First-principles data

RhCo2 (Fd-3m) | LDA | magnetic moment per formula unit: 4.42 μB
CaCu6In6 (Immm) | r2SCAN | magnetic moment: 0.00 μB/formula unit
ZnRe2O8 (P-3m1) | rev-vdW-DF2 | magnetic moment: 0.00 μB per formula unit
KBaUTe3 (C2/m) | PBE | magnetic moment: 3.0 μB per formula unit
delafossite AgCrO2 (R-3m) | r²SCAN+U+rVV10 | net magnetic moment: 0.00 μB per formula unit
Ti3Co3RuAl (C2221) | r²SCAN+rVV10 (remark: another spin order may be lower) | total magnetic moment per formula unit: 2.00 μB
LuVPO (Pmma) | WC | net magnetic moment: 0.00 μB/formula unit
BaLa2NiO5 (P-421m) | r²SCAN+U+rVV10 | total spin moment: 0.00 μB per formula unit